First-principles data

r²SCAN predicts that Ni8SiP2 (space group Immm) has a field gradient Vzz (Si) of 2.16 ×10²¹ V/m², a field gradient's asymmetry (Si) of 0.19, a field gradient Vzz (P) of -1.35 ×10²¹ V/m² and a field gradient's asymmetry (P) of 0.74. r2SCAN+rVV10 gives BaLa2S4 (space group Cmcm) a nearest neighbours (La–S) of 2.78 Å and a nearest neighbours (Ba–S) of 3.06 Å. r2SCAN+rVV10 with HSE06 band edges gives H at an interstitial site in GaZnLa3Se7 (space group P63) (at the allowed chemical potentials that minimize its formation energy) (remark: further charges may be stable) a formation energy with Fermi level in mid gap of 1.47 eV. r2SCAN+rVV10 gives monolayer SnS2 on HfSiS a unrelaxed work of separation of 0.269 J/m², a spacing of 3.21 Å, a work function of the contact of 4.82 eV and a change of vacuum level on adding the sheet of 0.387 eV. r²SCAN gives B20 SnRh a bulk modulus of 160 GPa. r²SCAN predicts that Ti5Mo4Pd (space group P4/mmm) has a resistivity times mean free path along worst axis of 15.2 ×10⁻¹⁶ Ω m². r2SCAN+U predicts that IrNiTl2O6 (space group C2/m) has a largest spin moment within a sphere of 1.69 μB. r²SCAN predicts that TiAgNa2F8 (space group Cmmm) has a distance to the next valence band of its spin of 0.44 eV. r2SCAN with spin–orbit coupling gives free holes in ScAgTe2 (space group P-3m1) (remark: The undoped crystal's own electrons and holes change the coefficient by 10 μV/K or more up to 10¹⁸ per cm³ at 300 K, up to 10¹⁹ at 600 K and up to 10²⁰ at 900 K, and the second set's often at heavier doping and lower temperature too. Those values hang on the gap, and on giving electrons and holes the same relaxation time. r2SCAN usually makes a gap too narrow. HSE06 gives these bands a gap of 0.52 eV) a highest power factor over relaxation time (300 K) of 13 ×10¹⁰ W/(m K² s), a highest power factor over relaxation time (600 K) of 34 ×10¹⁰ W/(m K² s) and a highest power factor over relaxation time (900 K) of 59 ×10¹⁰ W/(m K² s). r²SCAN predicts that IrPSe (space group Pmn21) has a volume of 17.1 Å³/atom. r²SCAN predicts that Co5Mn6Ge (space group P3m1) has a largest atomic moment of 3.25 μB, a magnetisation of 1.54 T, a size of the spin polarisation at Fermi level of 100 % and a lead of parallel spins over the best other order of -73 meV per magnetic atom. r²SCAN gives Ni2La (space group P6/mmm) a shear modulus of 27.3 GPa, a Young's modulus of 74.5 GPa, a Poisson ratio of 0.36, a density of 7.41 g/cm³, a hydrostatic bulk modulus of 90.2 GPa and a universal anisotropy index of 0.17.